Simulation summary

We ran r2SCAN+rVV10 on La4AsP2S in Imma and found that its distance to the convex hull is 5 meV per atom, its cohesion energy is 5.79 eV atom⁻¹, its total DOS at the Fermi energy is 0.25 per eV per atom, its bare Sommerfeld coefficient is 4.72 mJ/(mol K²) and its mass density is 5.47 g cm⁻³.

When Sc4Ta2Ga3N3 in C2/c is calculated with r²SCAN, the distance to the convex hull is 114 meV per atom, the cohesion energy is 5.80 eV atom⁻¹, the total DOS at the Fermi energy is 0.23 per eV per atom, the bare Sommerfeld coefficient is 6.5 mJ/(mol K²), the mass density is 7.34 g cm⁻³ and the energy of formation including the spin-orbit interaction is -1.220 eV atom⁻¹.

We ran r²SCAN on La2NiRh2Si3 in Amm2 and found that its distance to the convex hull is 3 meV per atom, its cohesion energy is 5.68 eV atom⁻¹, its total DOS at the Fermi energy is 0.45 per eV per atom, its bare Sommerfeld coefficient is 8.56 mJ/(mol K²) and its mass density is 7.04 g cm⁻³.

We ran r²SCAN on SrLa3Al2 in Pmc2_1 and found that its distance to the convex hull is 63 meV per atom, its cohesion energy is 3.72 eV atom⁻¹, its total DOS at the Fermi energy is 0.90 per eV per atom, its bare Sommerfeld coefficient is 12.72 mJ/(mol K²) and its mass density is 4.87 g cm⁻³.

We ran r²SCAN on SrMg2Si in P4/nmm and found that its distance to the convex hull is 72 meV per atom, its cohesion energy is 2.76 eV atom⁻¹, its total DOS at the Fermi energy is 0.14 per eV per atom, its bare Sommerfeld coefficient is 1.36 mJ/(mol K²) and its mass density is 2.62 g cm⁻³.

We ran r²SCAN on Pd6ZnIn5 in Immm and found that its distance to the convex hull is 16 meV per atom, its cohesion energy is 3.73 eV atom⁻¹, its total DOS at the Fermi energy is 0.31 per eV per atom, its bare Sommerfeld coefficient is 8.9 mJ/(mol K²) and its mass density is 10.47 g cm⁻³.

We ran r²SCAN on Co2HfAl in Fm-3m and found that its distance to the convex hull is 0.0 meV per atom, its cohesion energy is 5.41 eV atom⁻¹, its total DOS at the Fermi energy is 0.23 per eV per atom, its bare Sommerfeld coefficient is 2.16 mJ/(mol K²), its mass density is 9.80 g cm⁻³ and its energy of formation including the spin-orbit interaction is -0.558 eV atom⁻¹.

We ran r²SCAN on Fe4Rh5Cu in P4/mmm and found that its distance to the convex hull is 9 meV per atom, its cohesion energy is 5.19 eV atom⁻¹, its total DOS at the Fermi energy is 0.38 per eV per atom, its bare Sommerfeld coefficient is 8.9 mJ/(mol K²) and its mass density is 10.03 g cm⁻³.

When Ba2IrInN in P4/mmm is calculated with r2SCAN+rVV10, the distance to the convex hull is 99 meV per atom, the cohesion energy is 4.46 eV atom⁻¹, the total DOS at the Fermi energy is 0.47 per eV per atom, the bare Sommerfeld coefficient is 5.55 mJ/(mol K²), the mass density is 7.46 g cm⁻³ and the energy of formation including the spin-orbit interaction is -0.564 eV atom⁻¹.

When Ca4RhSb in C2/c is calculated with r²SCAN, the distance to the convex hull is 47 meV per atom, the cohesion energy is 3.39 eV atom⁻¹, the total DOS at the Fermi energy is 0.36 per eV per atom, the bare Sommerfeld coefficient is 5.04 mJ/(mol K²), the mass density is 3.52 g cm⁻³ and the energy of formation including the spin-orbit interaction is -0.669 eV atom⁻¹.

When Ta4Nb5Rh2 in C2/m is calculated with r²SCAN, the distance to the convex hull is 32 meV per atom, the cohesion energy is 7.04 eV atom⁻¹, the total DOS at the Fermi energy is 0.59 per eV per atom, the bare Sommerfeld coefficient is 15.3 mJ/(mol K²), the mass density is 12.25 g cm⁻³ and the energy of formation including the spin-orbit interaction is -0.233 eV atom⁻¹.

When VMo3P2 in Immm is calculated with r²SCAN, the distance to the convex hull is 76 meV per atom, the cohesion energy is 5.22 eV atom⁻¹, the total DOS at the Fermi energy is 0.49 per eV per atom, the bare Sommerfeld coefficient is 6.96 mJ/(mol K²) and the mass density is 8.09 g cm⁻³.

When Ti3TaC4 in Pm-3m is calculated with r²SCAN, the distance to the convex hull is 0.0 meV per atom, the cohesion energy is 7.52 eV atom⁻¹, the total DOS at the Fermi energy is 0.21 per eV per atom, the bare Sommerfeld coefficient is 3.92 mJ/(mol K²), the mass density is 7.43 g cm⁻³ and the energy of formation including the spin-orbit interaction is -0.963 eV atom⁻¹.

We ran r²SCAN on CaPd2Pt in R-3m and found that its distance to the convex hull is 57 meV per atom, its cohesion energy is 4.62 eV atom⁻¹, its total DOS at the Fermi energy is 0.71 per eV per atom, its bare Sommerfeld coefficient is 6.72 mJ/(mol K²), its mass density is 10.17 g cm⁻³ and its energy of formation including the spin-orbit interaction is -0.612 eV atom⁻¹.

We ran r2SCAN+rVV10 on Ag4Te2SeS5 in Amm2 and found that its distance to the convex hull is 85 meV per atom, its cohesion energy is 2.98 eV atom⁻¹, its total DOS at the Fermi energy is 0.23 per eV per atom, its bare Sommerfeld coefficient is 6.4 mJ/(mol K²), its mass density is 5.22 g cm⁻³ and its energy of formation including the spin-orbit interaction is 0.005 eV atom⁻¹.

We ran r²SCAN on Sr2PdAu3Ge4 in P-4m2 and found that its distance to the convex hull is 12 meV per atom, its cohesion energy is 3.91 eV atom⁻¹, its total DOS at the Fermi energy is 0.45 per eV per atom, its bare Sommerfeld coefficient is 10.7 mJ/(mol K²), its mass density is 9.15 g cm⁻³ and its energy of formation including the spin-orbit interaction is -0.574 eV atom⁻¹.

We ran r²SCAN on Y5Pd4Ge6 in Immm and found that its distance to the convex hull is 0.0 meV per atom, its cohesion energy is 5.02 eV atom⁻¹, its total DOS at the Fermi energy is 0.25 per eV per atom, its bare Sommerfeld coefficient is 8.8 mJ/(mol K²) and its mass density is 7.34 g cm⁻³.

When Ag2SnTe3 in Fdd2 is calculated with r2SCAN+rVV10, the distance to the convex hull is 40 meV per atom, the cohesion energy is 3.01 eV atom⁻¹, the total DOS at the Fermi energy is 0.005 per eV per atom, the bare Sommerfeld coefficient is 0.072 mJ/(mol K²), the mass density is 6.04 g cm⁻³ and the energy of formation including the spin-orbit interaction is -0.115 eV atom⁻¹.

We ran r2SCAN+rVV10 on LaTe2S in Cmcm and found that its distance to the convex hull is 0.0 meV per atom, its cohesion energy is 4.58 eV atom⁻¹, its total DOS at the Fermi energy is 0.16 per eV per atom, its bare Sommerfeld coefficient is 1.48 mJ/(mol K²), its mass density is 6.17 g cm⁻³ and its energy of formation including the spin-orbit interaction is -1.493 eV atom⁻¹.

When Tm2CoIn8 in P4/mmm is calculated with r²SCAN, the distance to the convex hull is 0.0 meV per atom, the total DOS at the Fermi energy is 0.37 per eV per atom, the bare Sommerfeld coefficient is 9.6 mJ/(mol K²), the mass density is 8.84 g cm⁻³ and the M_tot (excl. 4f) is 0.00 μB per formula unit.

We ran r²SCAN on Mg2Pd7Sb2 in Imm2 and found that its distance to the convex hull is 84 meV per atom, its cohesion energy is 3.89 eV atom⁻¹, its total DOS at the Fermi energy is 0.33 per eV per atom, its bare Sommerfeld coefficient is 8.5 mJ/(mol K²), its mass density is 9.34 g cm⁻³ and its energy of formation including the spin-orbit interaction is -0.495 eV atom⁻¹.

We ran r²SCAN on La2Zn3In2 in C2/m and found that its distance to the convex hull is 62 meV per atom, its cohesion energy is 2.92 eV atom⁻¹, its total DOS at the Fermi energy is 0.50 per eV per atom, its bare Sommerfeld coefficient is 8.19 mJ/(mol K²) and its mass density is 7.01 g cm⁻³.

When Ni14IrZn in Amm2 is calculated with r²SCAN, the distance to the convex hull is 34 meV per atom, the cohesion energy is 4.61 eV atom⁻¹, the total DOS at the Fermi energy is 1.13 per eV per atom, the bare Sommerfeld coefficient is 42.4 mJ/(mol K²), the mass density is 10.21 g cm⁻³ and the energy of formation including the spin-orbit interaction is -0.002 eV atom⁻¹.

We ran r²SCAN on YGa4Al in Pmma and found that its distance to the convex hull is 100 meV per atom, its cohesion energy is 3.47 eV atom⁻¹, its total DOS at the Fermi energy is 0.33 per eV per atom, its bare Sommerfeld coefficient is 4.62 mJ/(mol K²) and its mass density is 5.90 g cm⁻³.